DFT results

Formula; Space group; Functional; Depth of the opposite-spin VBM below the overall VBM [eV]; E_CBM(opposite spin) − E_CBM [eV]
monoclinic Ca12Co7FeO24; P2; r2SCAN+U; 0.05; 0.01
CaPaUS6; P-31c; r2SCAN+rVV10; 0.43; 0.45
Tl2CoNp3O12; P-1; r2SCAN+U; 0.09; 0.00
orthorhombic GaCrTe3; Pnma; r2SCAN+rVV10; 0.12; 0.56